Calculated properties

1. CuHf2Nb2 in I4/mmm: r2SCAN+SOC cell volume (10 atoms) 182.3 Å³, volume per atom 18.23 Å³
2. GeNb2Te4 in P21/c: r2SCAN+rVV10 unit cell volume (Z = 2) 372.1 Å³